Crystal & Symmetry & Theory & Total spin moment [μB per formula unit] \\
\hline
YAcSeS2 & Cmc21 & r2SCAN+rVV10 & 0.00 \\